Formula  Method  Remark  Lattice thermal conductivity at room temperature [W/(m K)]
non-crystalline Fe₀.₇₆Co₀.₁₄B₀.₁  r2SCAN  a learned potential made the glass; some cells are partly ordered; this method failed its lab check  1
non-crystalline Fe₀.₆Co₀.₂B₀.₁₄Si₀.₀₆  r2SCAN  a learned potential made the glass; this method failed its lab check  0.92